{"compound": "Zn4P6ON12", "space_group": "I-43m", "method": "DFT (r2SCAN)", "convex hull distance ΔE_hull [meV atom⁻¹]": 0.0, "cohesion energy [eV atom⁻¹]": 4.45, "crystallographic density D_x [g/cc]": 4.06}
{"compound": "cubic Cs₂B₁₂Cl₁₂", "space_group": "Fm3̄", "method": "r2SCAN+rVV10", "convex hull distance ΔE_hull [meV atom⁻¹]": 0.0, "cohesion energy [eV atom⁻¹]": 4.69, "crystallographic density D_x [g/cc]": 2.18}
{"compound": "Rb2CdZn2S4", "space_group": "C2/m", "method": "r2SCAN+rVV10", "convex hull distance ΔE_hull [meV atom⁻¹]": 15, "cohesion energy [eV atom⁻¹]": 3.18, "crystallographic density D_x [g/cc]": 4.19}
{"compound": "monoclinic GaTe", "space_group": "C2/m", "method": "r2SCAN+rVV10", "convex hull distance ΔE_hull [meV atom⁻¹]": 89, "cohesion energy [eV atom⁻¹]": 3.10, "crystallographic density D_x [g/cc]": 5.00, "formation energy per atom including spin-orbit coupling [eV atom⁻¹]": -0.321, "measured": "GaTe (monoclinic, C2/m): density 5.44 g/cm³"}
{"compound": "monoclinic Na₂MgThS₄", "space_group": "P2/m", "method": "DFT (r2SCAN)", "convex hull distance ΔE_hull [meV atom⁻¹]": 40, "cohesion energy [eV atom⁻¹]": 4.52, "crystallographic density D_x [g/cc]": 3.96, "formation energy per atom including spin-orbit coupling [eV atom⁻¹]": -1.819}
{"compound": "triclinic Sn₄O(PO₄)₂", "space_group": "P1̄", "method": "DFT (r2SCAN)", "convex hull distance ΔE_hull [meV atom⁻¹]": 41, "cohesion energy [eV atom⁻¹]": 4.90, "crystallographic density D_x [g/cc]": 4.19, "formation energy per atom including spin-orbit coupling [eV atom⁻¹]": -1.867}
{"compound": "NaAlW2O8", "space_group": "C2/c", "method": "DFT (r2SCAN)", "convex hull distance ΔE_hull [meV atom⁻¹]": 20, "cohesion energy [eV atom⁻¹]": 6.13, "crystallographic density D_x [g/cc]": 5.40, "formation energy per atom including spin-orbit coupling [eV atom⁻¹]": -2.513}
{"compound": "monoclinic U₂O₅", "space_group": "C2/c", "method": "r2SCAN+U", "convex hull distance ΔE_hull [meV atom⁻¹]": 0.0, "crystallographic density D_x [g/cc]": 8.19, "measured": "U2O5 (orthorhombic, Pnma): density 8.35 g/cm³ (single crystal, X-ray density, X-ray diffraction)"}